Crystal  Symmetry  Functional  Remark  Result
RuCoNi  I4mm  LDA  doubtful  magnetic moment per formula unit 0.00 μB
TiMnSn  P6_3/mmc  r²SCAN  -  total spin moment 2.08 μB/formula unit
C15 PuNi2  Fd-3m  GGA-PBEsol  other calculations of this phase find no net moment  magnetic moment 5.04 μB/formula unit
GdNb2B6  P6/mmm  r²SCAN  -  magnetic moment per formula unit 0.00 μB
Ba2Ca2As2O  I4/mmm  r2SCAN+rVV10  -  net moment per formula unit 0.00 μB
antiperovskite MgCCo3  -  GGA-PBEsol  other calculations of this phase find no net moment  magnetic moment per formula unit 1.01 μB
MnFeCo6  Fm-3m  PW91  another spin order may be lower  total magnetic moment 12.97 μB per formula unit
MgZnSi2O6  R3  r²SCAN  -  total spin moment 0.00 μB/formula unit